At the r2SCAN+rVV10 and r2SCAN level, trigonal HgCsBr$_3$ (P3$_1$21, trigonal) shows a position of the strongest infrared absorption band of 48 cm^-1, an intensity of the strongest IR band of 63.1 km/mol, a total IR intensity of 369 km/mol and a maximum polar LO phonon wavenumber of 219 cm^-1. At the r2SCAN+rVV10 and r2SCAN level, LaAgTeS (R-3m) shows a position of the strongest infrared absorption band of 234 cm^-1, an intensity of the strongest IR band of 757 km/mol, a total IR intensity of 1386 km/mol and a maximum polar LO phonon wavenumber of 282 cm^-1. According to DFT (r2SCAN), orthorhombic CuRbO$_2$ (Cmcm, orthorhombic) has a position of the strongest infrared absorption band of 617 cm^-1, an intensity of the strongest IR band of 1171 km/mol, a total IR intensity of 1463 km/mol and a maximum polar LO phonon wavenumber of 719 cm^-1. According to DFT (r2SCAN), β-CaB$_4$O$_7$ has a position of the strongest infrared absorption band of 1034 cm^-1, an intensity of the strongest IR band of 2028 km/mol, a total IR intensity of 11709 km/mol and a maximum polar LO phonon wavenumber of 1345 cm^-1. At the r2SCAN+U and HSE06 level, Ti3VO8 (C222) shows a position of the strongest infrared absorption band of 263 cm^-1, an intensity of the strongest IR band of 3359 km/mol, a total IR intensity of 21186 km/mol and a maximum polar LO phonon wavenumber of 822 cm^-1. According to DFT (r2SCAN), rhombohedral BaZnSe$_2$O$_8$ (R$\bar{3}$, rhombohedral) has a position of the strongest infrared absorption band of 853 cm^-1, an intensity of the strongest IR band of 1945 km/mol, a total IR intensity of 5037 km/mol and a maximum polar LO phonon wavenumber of 911 cm^-1. At the DFT (r2SCAN) level, tetragonal TiSrN$_2$ (P4/nmm, tetragonal) shows a position of the strongest infrared absorption band of 424 cm^-1, an intensity of the strongest IR band of 4877 km/mol, a total IR intensity of 7239 km/mol and a maximum polar LO phonon wavenumber of 848 cm^-1. At the DFT (r2SCAN) level, ZrCuSiAs-type ZnLaAsO shows a position of the strongest infrared absorption band of 296 cm^-1, an intensity of the strongest IR band of 1463 km/mol, a total IR intensity of 3262 km/mol and a maximum polar LO phonon wavenumber of 531 cm^-1. At the DFT (r2SCAN) level, CuPS3 (C2/m) shows a position of the strongest infrared absorption band of 463 cm^-1, an intensity of the strongest IR band of 844 km/mol, a total IR intensity of 1835 km/mol and a maximum polar LO phonon wavenumber of 592 cm^-1. At the r2SCAN+rVV10 and r2SCAN level, monoclinic Al$_2$Ag$_2$Te$_3$Se (C2, monoclinic) shows a position of the strongest infrared absorption band of 327 cm^-1, an intensity of the strongest IR band of 560 km/mol, a total IR intensity of 1818 km/mol and a maximum polar LO phonon wavenumber of 354 cm^-1. At the r2SCAN+rVV10 and r2SCAN level, monoclinic PaOBr$_3$ (C2/m, monoclinic) shows a position of the strongest infrared absorption band of 339 cm^-1, an intensity of the strongest IR band of 1683 km/mol, a total IR intensity of 2677 km/mol and a maximum polar LO phonon wavenumber of 538 cm^-1. According to r2SCAN+U+rVV10 and HSE06, orthorhombic Re$_2$VO$_9$ (Cmc2$_1$, orthorhombic) has a position of the strongest infrared absorption band of 925 cm^-1, an intensity of the strongest IR band of 1466 km/mol, a total IR intensity of 7476 km/mol and a maximum polar LO phonon wavenumber of 1084 cm^-1. At the DFT (r2SCAN) level, Ag2Ga2TeS3 (C2) shows a position of the strongest infrared absorption band of 304 cm^-1, an intensity of the strongest IR band of 455 km/mol, a total IR intensity of 2142 km/mol and a maximum polar LO phonon wavenumber of 371 cm^-1. At the DFT (r2SCAN) level, alpha-AgSbS2 (C2/c) shows a position of the strongest infrared absorption band of 278 cm^-1, an intensity of the strongest IR band of 288 km/mol, a total IR intensity of 1159 km/mol and a maximum polar LO phonon wavenumber of 336 cm^-1. At the DFT (r2SCAN) level, LuGaO3 (P63cm) shows a position of the strongest infrared absorption band of 331 cm^-1, an intensity of the strongest IR band of 1101 km/mol, a total IR intensity of 3420 km/mol and a maximum polar LO phonon wavenumber of 715 cm^-1. According to DFT (r2SCAN), Nd3CuSnS7 (P63) has a position of the strongest infrared absorption band of 225 cm^-1, an intensity of the strongest IR band of 1557 km/mol, a total IR intensity of 4827 km/mol and a maximum polar LO phonon wavenumber of 394 cm^-1. At the r2SCAN+rVV10 and r2SCAN level, triclinic Pb$_2$HF$_{10}$P (P$\bar{1}$, triclinic) shows a position of the strongest infrared absorption band of 1472 cm^-1, an intensity of the strongest IR band of 3959 km/mol, a total IR intensity of 9088 km/mol and a maximum polar LO phonon wavenumber of 1625 cm^-1. At the r2SCAN and PBEsol+U level, Sr2Cu2CoO2S2 (I4/mmm) shows a position of the strongest infrared absorption band of 323 cm^-1, an intensity of the strongest IR band of 1259 km/mol, a total IR intensity of 4251 km/mol and a maximum polar LO phonon wavenumber of 579 cm^-1. At the DFT (r2SCAN) level, NbCoSn (F-43m) shows a position of the strongest infrared absorption band of 254 cm^-1, an intensity of the strongest IR band of 2306 km/mol, a total IR intensity of 2408 km/mol and a maximum polar LO phonon wavenumber of 316 cm^-1. At the r2SCAN+rVV10 and r2SCAN level, BaIn2Te2Se2 (Cccm) shows a position of the strongest infrared absorption band of 163 cm^-1, an intensity of the strongest IR band of 350 km/mol, a total IR intensity of 1140 km/mol and a maximum polar LO phonon wavenumber of 220 cm^-1. At the r2SCAN and HSE06 level, monoclinic RhY$_2$SrO$_6$ (P2$_1$/c, monoclinic) shows a position of the strongest infrared absorption band of 404 cm^-1, an intensity of the strongest IR band of 1255 km/mol, a total IR intensity of 9182 km/mol and a maximum polar LO phonon wavenumber of 710 cm^-1. According to r2SCAN+U and HSE06, cubic FeYBa$_2$O$_6$ (Fm$\bar{3}$m, cubic) has a position of the strongest infrared absorption band of 504 cm^-1, an intensity of the strongest IR band of 5294 km/mol, a total IR intensity of 12526 km/mol and a maximum polar LO phonon wavenumber of 667 cm^-1. According to r2SCAN+rVV10 and r2SCAN, Ba6TeSe3S2 (C2/m) has a position of the strongest infrared absorption band of 143 cm^-1, an intensity of the strongest IR band of 419 km/mol, a total IR intensity of 2945 km/mol and a maximum polar LO phonon wavenumber of 216 cm^-1. At the r2SCAN and PBEsol+U level, cubic Cr$_2$MgS$_4$ (Fd$\bar{3}$m, cubic) shows a position of the strongest infrared absorption band of 309 cm^-1, an intensity of the strongest IR band of 1333 km/mol, a total IR intensity of 2445 km/mol and a maximum polar LO phonon wavenumber of 407 cm^-1.